Computed values

vdW-DF-cx predicts that Hf2Pt6C (space group Fm-3m) (remark: doubtful: it includes the strain energy of another functional's geometry) has an E_form of -0.45 eV per atom. DFT (PBEsol) predicts that Cu4Y2As5 (space group I4/mmm) (ε_[110] = +0.8%, uniaxial) has a density of states N(E) averaged over approximately E_F ± 0.4 eV of 0.303 states/eV per atom, a total energy per atom referenced to zero strain of 0.446 meV/atom and a uniaxial stress (tension positive) of 0.959 GPa. r2SCAN meta-GGA gives Zn5Pt4Sr2 (space group Fmmm) a plasma energy of 3.80 eV, a root-mean-square Fermi velocity of 7.09 ×10⁵ m/s, a ρ_0 × λ of 25.7 ×10⁻¹⁶ Ω m², a minimum unscreened plasma frequency of 2.08 eV, a highest plasma frequency ω_p in any direction of 5.57 eV and a resistivity scaling figure of merit ρλ for the best axis of 12.9 ×10⁻¹⁶ Ω m². r2SCAN shifted to the HSE06 gap predicts that CuAcAsH (space group P3m1) has a theoretical E_onset − E_g of 0.78 eV, a threshold energy for direct absorption of 10 per micrometer of 2.16 eV, an absorption coefficient at 589 nm from direct transitions of 5.5 per μm and an ideal solar conversion efficiency of a 0.5 micron thick PV cell without phonon-assisted absorption of 12.1 %.